Simulation summary

- HgTe (F-43m): PET-OMat-S+D3(BJ) (machine-learned potential) volume of the unit cell (Z = 4) 281.4 Å³, volume per atom 35.18 Å³
- PbGe5C2 (Pmm2, No. 25): DFT-r2SCAN volume of the unit cell (8 atoms) 149.8 Å³
- CrCl2 (Pnnm): vdW-DF-cx volume of the unit cell (6 atoms) 130.4 Å³, volume per atom 21.74 Å³
- Sr2AuO2Cl (R-3m, No. 166): SevenNet-l3i5 (machine-learned potential) volume of the unit cell (hexagonal axes, Z = 3) 408.3 Å³
- HfMoCN (P3m1, No. 156): DFT-PBEsol volume of the unit cell 43.76 Å³, number of atoms in the cell 4, volume per atom 10.94 Å³
- SnC (tin carbide) (P63mc, No. 186): DFT-PBE volume of the unit cell 133.7 Å³, number of atoms in the cell 8
- NaAgRuCl6 (P312): MACE-MPA-0 (machine-learned potential) volume of the unit cell (9 atoms) 238.6 Å³
- SiGe2 (C2221, No. 20): Tersoff (force field) volume of the unit cell 491.5 Å³, number of atoms in the cell 24
- wurtzite HgS (P63mc): Stillinger-Weber (force field) volume of the unit cell (Z = 2) 100.5 Å³, volume per atom 25.13 Å³
- MnCoSeTe (P3m1, No. 156): PET-OMat-S (machine-learned potential) volume of the unit cell (Z = 1) 73.24 Å³
- AgScP2S6 (P-31c): HSE06+D3 volume of the unit cell (20 atoms) 404.0 Å³
- LaLiSi3 (I4mm, No. 107): PET-MAD-S 1.6 (machine-learned potential) volume of the unit cell 182.9 Å³, number of formula units Z 2
- Ti3CrB4 (R-3m): DFT-PBEsol volume of the unit cell (hexagonal axes) 253.1 Å³, number of formula units Z 3
- Cr2O3 (R-3c): DFT (LDA) volume of the unit cell (hexagonal axes) 265.8 Å³, number of atoms in the cell 30
- YMn2Ga2 (I4/mmm, No. 139): DFT-r2SCAN volume of the unit cell 184.2 Å³, number of atoms in the cell 10, volume per atom 18.42 Å³
- Mg2AlNbO6 (R3): DFT-r2SCAN volume of the unit cell (hexagonal axes, 30 atoms) 305.7 Å³, volume per atom 10.19 Å³
- InVBr3 (R-3c): r2SCAN+U+rVV10 volume of the unit cell (hexagonal axes) 841.2 Å³, number of formula units Z 6
- BaSbAuTe3 (P21/m, No. 11): PET-OMAD-S (machine-learned potential) volume of the unit cell 390.1 Å³, number of formula units Z 2
- YInSe2 (R3m, No. 160): DFT-r2SCAN volume of the unit cell (hexagonal axes, 12 atoms) 346.1 Å³, volume per atom 28.84 Å³
- MnFe6Ge (Fm-3m, No. 225): DFT-r2SCAN volume of the unit cell 385.0 Å³, number of formula units Z 4
- Ta2NbW2C5 (C2/m, No. 12): PET-OMAD-S (machine-learned potential) volume of the unit cell 213.9 Å³, number of atoms in the cell 20
- AsTaO4 (I41/a): HISS volume of the unit cell 261.6 Å³, number of formula units Z 4
- layered antiperovskite Li7O2Br3 (I4/mmm, No. 139): PET-OMat-S (machine-learned potential) volume of the unit cell (Z = 2) 342.7 Å³
- WMoSe4 (P-6m2, No. 187): vdW-DF-C09 volume of the unit cell 121.2 Å³, number of formula units Z 1
- L10 AuCu: DFT-PBEsol volume of the unit cell (2 atoms) 28.34 Å³
- Mo2Ru4AgAl (R-3m, No. 166): BEEF-vdW volume of the unit cell (hexagonal axes) 356.7 Å³, number of atoms in the cell 24, volume per atom 14.86 Å³
- V6InSn (Pm-3, No. 200): DFT-PBEsol volume of the unit cell 117.8 Å³, number of formula units Z 1
- Cd2At2IO9(IO3) (P21, No. 4): r2SCAN+rVV10 volume of the unit cell 545.4 Å³, number of formula units Z 2, volume per atom 15.15 Å³
- 4H-zinc sulfide: PET-MAD-S 1.6+D3(BJ) (machine-learned potential) volume of the unit cell (8 atoms) 154.3 Å³, volume per atom 19.29 Å³
- BaSr2Sc2O6 (I4/mmm, No. 139): DFT-r2SCAN volume of the unit cell 347.2 Å³, number of formula units Z 2, volume per atom 15.78 Å³
- Cs2HfCl6 (cesium hafnium chloride) (Fm-3m, No. 225): PET-MAD-S 1.6 (machine-learned potential) volume of the unit cell 1145 Å³, number of formula units Z 4
- ScHfRu2 (P4/mmm, No. 123): AM05 volume of the unit cell (4 atoms) 64.90 Å³